Q: What does r2SCAN+U give for BaYMn2O6 (space group C2/m)?
A: The d ln μ/d ln V of the magnetic moment μ is 0.52 and the bulk modulus is 165 GPa.

Q: What does r2SCAN meta-GGA give for ScAgSi<sub>2</sub>O<sub>6</sub> (space group C2/c, #15)?
A: The compression modulus is 124 GPa.

Task: estimate the r2SCAN meta-GGA result for Cu<sub>2</sub>AgGeS<sub>4</sub> (space group I-42m, #121).
Answer: absolute value of the nuclear quadrupole coupling constant of sulfur 20.2 MHz and highest zero-field quadrupole resonance frequency of the S nuclei 10.1 MHz

Q: What does DFT (PBEsol) give for InLaS<sub>2</sub> (space group R-3m, #166)?
A: The C<sub>13</sub> is 31.99 GPa, the C<sub>33</sub> is 65.29 GPa, the C<sub>44</sub> is 22.15 GPa, the VRH Poisson's ratio is 0.297, the longitudinal wave speed c<sub>L</sub> in a polycrystal is 3.853 km s⁻¹ and the transverse sound velocity v<sub>t</sub> of the polycrystalline aggregate is 2.071 km s⁻¹.

Task: estimate the r2SCAN+rVV10 result for K2MgZn2Se4 (space group C2/m).
Answer: C46 3.2 GPa

Task: estimate the r2SCAN meta-GGA result for TiCrAu10 (space group Pmmm) (1 + 1 superlattice).
Answer: ρ 16.56 g/cm³, mean NN distance 2.848 Å, length of lattice vector a 4.004 Å, unit-cell edge length b 4.168 Å, unit cell dimension c 12.44 Å and average nearest-neighbor distance around Cr (CN = 12) 2.883 Å

Q: What does r2SCAN meta-GGA give for CaRh2Ge2 (space group P4/nmm)?
A: The calcium 3d density of states at the Fermi energy per eV per calcium atom is 0.32, the rhodium 4d density of states at the Fermi energy per eV per rhodium atom is 0.42, the germanium 4s density of states at the Fermi energy per eV per germanium atom is 0.040 and the germanium 4p density of states at the Fermi energy per eV per germanium atom is 0.40.

Task: estimate the r2SCAN with HSE06 band edges result for a chlorine-on-oxygen substitution (ClO) in AgInS<sub>2</sub>O<sub>8</sub> (space group C2/m, #12) (4i site at (0.27, 0, 0.11)).
Answer: (+1/-1) charge transition level above the VBM 2.09 eV and (+1/-1) charge transition level below the CBM 2.22 eV

Task: estimate the r2SCAN meta-GGA result for GaPtPd (space group Pnma, #62).
Answer: imaginary dielectric function ε<sub>2</sub> (interband only) at 3 eV 12 and imaginary dielectric function ε<sub>2</sub> (interband only) at 5 eV 6.8

Task: estimate the r2SCAN+rVV10 result for YLa<sub>3</sub>P<sub>4</sub> (space group Cmmm, #65).
Answer: imaginary dielectric function ε<sub>2</sub> (interband only) at 3 eV 8.2 and imaginary dielectric function ε<sub>2</sub> (interband only) at 5 eV 8.3

Task: estimate the r2SCAN meta-GGA result for BiLa<sub>2</sub>Te (space group Cmme, #67).
Answer: length of lattice vector a 9.309 Å, unit-cell edge length b 13.16 Å, unit cell dimension c 9.299 Å, ρ 7.162 g/cm³ and mean NN distance 3.283 Å

Task: estimate the r2SCAN+rVV10 result for ML HfS<sub>2</sub>/Ta<sub>2</sub>Se.
Answer: rigid work of separation 0.365 J m⁻², interface distance d 3.19 Å, WF of the contact 3.78 eV and change in vacuum level upon adsorption of the 2D material 1.31 eV

Measurements on SrFeO3 (perovskite, Pm-3m) find a density of 5.488 g/cm³ (from unit-cell volume).
Q: What does r2SCAN+U give for strontium ferrate(IV) (space group C2/m, #12)?
A: The E_above_hull is 148 meV/atom and the ρ is 4.42 g/cm³.

Q: What does DFT (PBEsol) give for Ag<sub>2</sub>NaPS<sub>4</sub> (space group I-42m, #121)?
A: The ε<sub>∞</sub> (isotropic average) is 6.175 and the mean long-wavelength refractive index is 2.485.

Task: estimate the an estimate of Ce³⁺'s light (r2SCAN+U ΔSCF and a learned potential's force constants, scaled to measurement) result for Ga<sub>5</sub>AgBa<sub>7</sub>Se<sub>15</sub> (space group P31c, #159).
Answer: estimated Ce³⁺ 5d→4f emission energy 2.70 eV

Q: What does PET-OMat-S (machine-learned potential) give for lithium aluminum diselenide (space group R-3m, #166)?
A: The lowest optical phonon frequency at Γ (imaginary shown as negative) is 97.11 cm⁻¹, the isotropic average of the lattice thermal conductivity tensor at 300 K is 2.345 W/(m·K), the lattice contribution to the thermal conductivity normal to the c axis at 300 K is 2.931 W/(m·K), the lattice thermal conductivity in the c direction at 300 K is 1.172 W/(m·K) and the average κ<sub>L</sub> at 300 K (isotopically pure) is 2.371 W/(m·K).

Task: estimate the derived from AMSET without the carriers' screening of phonons (r2SCAN's bands fitted to HSE06's, with spin-orbit coupling), and from the phonons' Boltzmann equation (r2SCAN+rVV10) result for Mg3BiN (space group P63/mmc) (temperature: 600, bands: hse06, carriers: holes, doping: 19).
Answer: dimensionless figure of merit at 600 K, optimized over hole concentration, with the phonon thermal conductivity scaled from 300 K 0.19

Q: What does r2SCAN+rVV10 give for (C<sub>4</sub>H<sub>4</sub>N<sub>2</sub>)(C<sub>6</sub>H<sub>2</sub>O<sub>2</sub>F<sub>4</sub>) (space group P-1, #2)?
A: The C44 is 23.7 GPa, the C55 is 5.4 GPa, the C66 is 5.3 GPa, the C14 is -3.1 GPa, the C15 is 0.9 GPa and the C16 is -0.6 GPa.

Q: What does r2SCAN+rVV10 give for the Zr (0001) (P6<sub>3</sub>/mmc)/Bi<sub>2</sub>TeO<sub>5</sub> (100) (Aem2) interface?
A: The minimum interfacial distance is 1.86 Å and the interface dipole is 0.33 eV.

Q: What does r2SCAN+rVV10 give for RbPuGeSe4 (space group P-1)?
A: The magnetization M is 0.71 Bohr magnetons per atom.

Task: estimate the r2SCAN meta-GGA result for OsNb<sub>2</sub>B<sub>2</sub> (space group P4/mnc, #128).
Answer: imaginary dielectric function ε<sub>2</sub> (interband only) at 3 eV 19 and imaginary dielectric function ε<sub>2</sub> (interband only) at 5 eV 15

Task: estimate the r2SCAN+U and HSE06 result for potassium tetrafluoromanganate(III) (space group P2<sub>1</sub>/c, #14).
Answer: frequency of the highest polar LO mode 712 cm⁻¹

Q: What does r2SCAN+rVV10 give for YLiRb<sub>2</sub>At<sub>6</sub> (space group Fm-3m, #225)?
A: The mean Bader effective charge Q<sub>B</sub> of Rb is 0.87 e, the mean Bader effective charge Q<sub>B</sub> of Li is 0.90 e, the mean Bader effective charge Q<sub>B</sub> of Y is 1.89 e and the mean Bader effective charge Q<sub>B</sub> of At is -0.76 e.

Q: What does r2SCAN meta-GGA give for In<sub>3</sub>PtRh<sub>2</sub> (space group P-3m1, #164)?
A: The spectral reflectance R(λ) at 450 nm is 38 %, the spectral reflectance R(λ) at 550 nm is 40 %, the spectral reflectance R(λ) at 633 nm is 47 % and the spectral reflectance R(λ) at 650 nm is 47 %.

Q: What does r2SCAN meta-GGA give for AlGaAu<sub>2</sub>Eu (space group P4/nmm, #129)?
A: The d<sub>NN</sub>(Au–Ga) is 2.55 Å, the d<sub>NN</sub>(Au–Al) is 2.59 Å and the d<sub>NN</sub>(Eu–Ga) is 3.34 Å.

Task: estimate the r2SCAN meta-GGA result for Zn<sub>11</sub>Yb (space group I4<sub>1</sub>/amd, #141).
Answer: ytterbium 5d density of states at the Fermi energy per eV per ytterbium atom 0.40, ytterbium 4f density of states at the Fermi energy per eV per ytterbium atom 0.63 and zinc 3d density of states at the Fermi energy per eV per zinc atom 0.004

Task: estimate the r2SCAN meta-GGA result for a selenium-on-tellurium substitution (SeTe) (3-fold site) in Cd<sub>2</sub>BaCs<sub>2</sub>Te<sub>4</sub> (space group P-1, #2) (1/12 substitution).
Answer: calculated largest E<sub>g</sub> near the Fermi energy 1.755 eV and calculated energy gap between occupied and unoccupied states 1.755 eV

Q: What does r2SCAN meta-GGA give for BaLaPt2Bi2 (space group P-3m1) (on the lattice of BaLaNi2Bi2)?
A: The calculated bandgap is 0.00 eV.

Task: estimate the r2SCAN meta-GGA result for Al<sub>3</sub>Ga<sub>8</sub>In<sub>3</sub> (space group Immm, #71).
Answer: C44 16.4 GPa and C55 12.4 GPa

Q: What does r2SCAN meta-GGA give for RhKO<sub>2</sub> (space group R-3m, #166)?
A: The hole effective mass m<sub>h</sub>* in the (001) plane is 5.4 m₀.

Task: estimate the r2SCAN+rVV10 result for the (041) surface of BiSnSm (space group Cmcm, #63).
Answer: E<sub>vac</sub> − E<sub>F</sub> 4.44 eV

Q: What does r2SCAN meta-GGA give for Ga<sub>2</sub>Rh<sub>2</sub>Y (space group P4/nmm, #129)?
A: The 4d orbital population per Y atom (occupied states) is 1.8, the normalized first moment of the occupied Y 4d projected density of states about E<sub>F</sub> is -2.72 eV, the 4d orbital population per Rh atom (occupied states) is 8.4, the normalized first moment of the occupied Rh 4d projected density of states about E<sub>F</sub> is -2.61 eV, the 4s orbital population per Ga atom (occupied states) is 1.1 and the normalized first moment of the occupied Ga 4s projected density of states about E<sub>F</sub> is -7.06 eV.